Computed values

SevenNet-l3i5 (machine-learned potential) gives SnGe [Pmm2] a conventional cell volume of 233.6 Å³, a number of formula units Z of 4 and a volume per atom of 29.20 Å³.
DFT (r2SCAN) gives WNi [P4/mmm] a conventional cell volume (Z = 1) of 26.25 Å³.
DFT (PBEsol) gives SrCaHf2O6 [P4mm] a conventional cell volume of 138.2 Å³, a number of formula units Z of 1 and a volume per atom of 13.82 Å³.
r2SCAN+rVV10 gives BiCdCl [Cm] a conventional cell volume of 363.0 Å³, a number of formula units Z of 4 and a volume per atom of 30.25 Å³.
DFT (r2SCAN) gives YPdSb [P63mc] a conventional cell volume of 135.0 Å³, a number of atoms in the cell of 6 and a volume per atom of 22.50 Å³.
DFT (r2SCAN) gives GaYBN3 [P3m1] a conventional cell volume (Z = 1) of 69.66 Å³.
SevenNet-0 (machine-learned potential) gives ordered ScTa0.5Nb0.5O4 [C2] a conventional cell volume (24 atoms) of 274.5 Å³ and a volume per atom of 11.44 Å³.
DFT (r2SCAN) gives LuIn3 [Pm-3m] a conventional cell volume of 94.84 Å³ and a number of atoms in the cell of 4.
DFT (PBEsol) predicts that Pb2SnTiO6 [P4/mmm] has a conventional cell volume of 128.1 Å³, a number of formula units Z of 1 and a volume per atom of 12.81 Å³.
DFT (PBEsol) gives K2OsBr6 [Fm-3m] a conventional cell volume (36 atoms) of 1063 Å³ and a volume per atom of 29.54 Å³.
DFT-LDA gives Rb4NaAgLi2Te4 [I-42m] a conventional cell volume (24 atoms) of 742.9 Å³.
PET-MAD-S 1.6 (machine-learned potential) gives ZnGeF6 [P-31c] a conventional cell volume (16 atoms) of 182.9 Å³ and a volume per atom of 11.43 Å³.
rev-vdW-DF2 gives InBr [Cmcm] a conventional cell volume of 257.3 Å³ and a number of formula units Z of 4.
DFT (r2SCAN) gives Na2TaNbO4 [P-6m2] a conventional cell volume of 87.36 Å³, a number of formula units Z of 1 and a volume per atom of 10.92 Å³.
PET-OMat-S (machine-learned potential) predicts that Ta3Ru2CN4 [P3m1] has a conventional cell volume of 108.9 Å³ and a number of formula units Z of 1.
DFT (r2SCAN) gives Y3Zr3NbN8 [R-3m] a conventional cell volume (hexagonal axes, 45 atoms) of 608.4 Å³.